DFT results

r²SCAN gives orthorhombic Cd2PdSr (#63) a Fermi velocity v_F (rms) of 0.58 ×10⁶ m/s, a logarithmic moment ω_ln of the Eliashberg function of 8.7 meV, a coupling-weighted RMS phonon energy of 10 meV, an Eliashberg function moment 2∫ω α²F(ω) dω of 47 meV², a median phonon energy weighted by α²F(ω)/ω of 9.4 meV and a ħω_max of 18 meV.
r²SCAN predicts that Zr5AlSn3 (P63/mcm) has a Fermi velocity v_F (rms) of 0.31 ×10⁶ m/s, a logarithmic moment ω_ln of the Eliashberg function of 14 meV, a coupling-weighted RMS phonon energy of 17 meV, an Eliashberg function moment 2∫ω α²F(ω) dω of 140 meV², a median phonon energy weighted by α²F(ω)/ω of 14 meV and a ħω_max of 42 meV.
r²SCAN predicts that NaZn13-type Cu13Ba has a Fermi velocity v_F (rms) of 0.64 ×10⁶ m/s, a N_↑(E_F) + N_↓(E_F) of 0.36 per eV per atom, an electron–phonon transport coupling constant λ_tr of 0.19, a phonon energy ħω where cumulative λ_tr(ω) reaches λ_tr/2 of 17 meV and a phonon energy ħω below which 50% of the resistivity ρ(77 K) arises of 14 meV.
r²SCAN predicts that hexagonal RhHf6Sb2 (#189) has a Fermi velocity v_F (rms) of 0.45 ×10⁶ m/s, a logarithmic moment ω_ln of the Eliashberg function of 12 meV, a coupling-weighted RMS phonon energy of 14 meV, an Eliashberg function moment 2∫ω α²F(ω) dω of 71 meV², a median phonon energy weighted by α²F(ω)/ω of 11 meV and a ħω_max of 25 meV.